DFT results

Li6BiAsO8 (P2) was studied in DFT-PBEsol, where its average Bi-site bond length (6 nearest neighbors) equals 2.113 Å.

SnIn₃Lu₃Te₇ (#146) was studied in r²SCAN, of the electrons alone, at long wavelengths, where its birefringence Δn equals 0.136 and its RI equals 3.692.

Within DFT-r2SCAN, VTi₂C₃ (#71) is found to have a K0 of 282 GPa.

Within DFT-HSE06, ordered BaHg₀.₅Cd₀.₅Te₂ (#121) is found to have a calculated band gap Eg of 1.46 eV.

Within DFT-PBEsol, lithium (#229) (0.5 GPa) is found to have a ρ(300 K) of 11.5 μΩ·cm. Experiment gives Li (Im-3m) at ambient pressure a resistivity of 8.55 μΩ cm (273 K, conductivity).

Within r²SCAN+U, V₄NaO₈ (#8) is found to have a heat of formation of -2.44 eV/atom.

δ-HAlO₂ (#31) (+3% isotropic strain within the (001) plane) was studied in DFT-PBE, where its calculated band gap Eg equals 5.02 eV.

wolframite-type zinc tungstate was studied in G₀W₀@r²SCAN, where its calculated smallest vertical QP gap minus fundamental QP gap (G₀W₀ without e–h interaction) equals 0.00 eV.

CuCs₅As₂ (#166) was studied in r²SCAN+rVV10, where its formation energy with respect to competing phases equals -18 meV per atom.

Within DFT-PBE, Mg7ZnO8 (P2/m) (-1.5% biaxial strain in the (010) plane) is found to have a low-frequency dielectric constant of 11.3.

ammonium bromide phase IV was studied in diffusion Monte Carlo on cohesion (with LDA's fixed nodes), where its DMC cohesive energy equals 3.22 eV/atom.

Within DD-r²SCANH with spin-orbit coupling, Zr₂Tl₃Br₉ (#176) is found to have a calculated band gap Eg of 2.11 eV.